PbTe0.371Se0.629 (space group Fm-3m), random alloy
functional: hybrid DFT (HSE06)
computed gap bowing: 0.10 eV